Formula  Symmetry  System  Theory  Zero-frequency IPA refractive index n(0) including spin–orbit interaction  Long-wavelength birefringence in the independent-particle approximation with spin-orbit coupling
InS  P63/mmc, No. 194  gap: HSE06, wavelength: 589, thickness: 500  r2SCAN with spin-orbit coupling, by independent particles and with the shift to HSE06's gap, at long wavelengths  2.57  0.127